crystal; symmetry; method; mean atomic volume [Å^3/atom]
B12H12Mn; C2/m; r2SCAN+rVV10; 8.5
BiK2Mg2Sb; I-4m2; MACE-MPA-0 (machine-learned potential); 33.7
Al2Au4Zn; Pbam; r²SCAN; 17.7
Al2GaLa2Si; P-6m2; r²SCAN; 23.9